First-principles data

We ran DFT-PBE on R8 Ge and found that its volume of the unit cell (hexagonal axes) is 519.2 Å³, its number of atoms in the cell is 24 and its volume per atom is 21.63 Å³. When Al6 P1 Sb5 [Pmm2, orthorhombic] is calculated with DFT-PBEsol, the volume of the unit cell (12 atoms) is 330.2 Å³. We ran DFT-r2SCAN on NaCl-type BaTe and found that its volume of the unit cell (8 atoms) is 352.4 Å³ and its volume per atom is 44.05 Å³. We ran DFT-r2SCAN on Cd2Re2O7 [Fd-3m] and found that its volume of the unit cell (Z = 8) is 1071 Å³. We ran DFT-r2SCAN on Ge2 S2 Sr1 [P-3m1, trigonal] and found that its volume of the unit cell (5 atoms) is 133.3 Å³. When ZrSi2N4 [Pm] is calculated with DFT-PBE, the volume of the unit cell (14 atoms) is 174.1 Å³. When K3 Ni1 Sn4 [Pmmn, orthorhombic] is calculated with DFT-PBE, the volume of the unit cell (Z = 2) is 568.6 Å³ and the volume per atom is 35.54 Å³. When K1 Nb1 Se2 [P63/mmc, hexagonal] is calculated with DFT-PBEsol, the volume of the unit cell (Z = 2) is 177.6 Å³. We ran DFT-r2SCAN on Mg2TeSO8 [P-4m2] and found that its volume of the unit cell is 272.2 Å³ and its number of atoms in the cell is 12. We ran r2SCAN+U on Ni1 O3 Sr1 [Pm-3m, cubic] and found that its volume of the unit cell is 56.25 Å³ and its number of formula units Z is 1. We ran DFT-r2SCAN on Cd1 Ge1 In2 N4 [I-42m, tetragonal] and found that its volume of the unit cell (16 atoms) is 229.0 Å³. When La2 Na8 O10 [R3m, rhombohedral] is calculated with DFT-r2SCAN, the volume of the unit cell (hexagonal axes) is 837.6 Å³ and the number of atoms in the cell is 60. When Mg2 Pd1 Pt3 Zr2 [Imm2, orthorhombic] is calculated with SevenNet-l3i5 (machine-learned potential), the volume of the unit cell (Z = 4) is 587.5 Å³ and the volume per atom is 18.36 Å³. When As1 Ba1 Ca2 Cd5 Mg1 P5 [P3m1, trigonal] is calculated with DFT-r2SCAN, the volume of the unit cell (Z = 1) is 354.0 Å³. We ran r2SCAN+U on Fe1 K1 O8 Tc2 [C2/m, monoclinic] and found that its volume of the unit cell is 397.9 Å³ and its number of atoms in the cell is 24. When Cd1 O1 Sr1 Te1 [Cmc21, orthorhombic] is calculated with DFT-r2SCAN, the volume of the unit cell is 421.9 Å³, the number of atoms in the cell is 16 and the volume per atom is 26.37 Å³. When Al2 Au1 Ga4 Pt2 [P-3m1, trigonal] is calculated with DFT-r2SCAN, the volume of the unit cell (Z = 1) is 159.9 Å³ and the volume per atom is 17.77 Å³. We ran DFT-r2SCAN on W2Cr3Fe [R-3m] and found that its volume of the unit cell (hexagonal axes, Z = 3) is 231.1 Å³. We ran DFT-r2SCAN on Ge4 Na4 Ni1 O6 [F-43m, cubic] and found that its volume of the unit cell (Z = 4) is 939.6 Å³. When CuPt-ordered InGaAs2 [R3m] is calculated with MACE-MPA-0 (machine-learned potential), the volume of the unit cell (hexagonal axes) is 321.9 Å³ and the number of atoms in the cell is 12. We ran PET-OMAD-S (machine-learned potential) on N2 Ti1 V3 [Imma, orthorhombic] and found that its volume of the unit cell (24 atoms) is 257.9 Å³. We ran DFT-PBE on Au3 Bi2 In1 [P3m1, trigonal] and found that its volume of the unit cell is 156.0 Å³, its number of formula units Z is 1 and its volume per atom is 26.00 Å³. When C3 Ge2 Si4 Zr1 [P3m1, trigonal] is calculated with GFN1-xTB (tight binding), the volume of the unit cell is 157.3 Å³ and the number of formula units Z is 1. When ilmenite FeTiO3 [R-3, rhombohedral] is calculated with AM05, the volume of the unit cell (hexagonal axes) is 303.3 Å³, the number of formula units Z is 6 and the volume per atom is 10.11 Å³.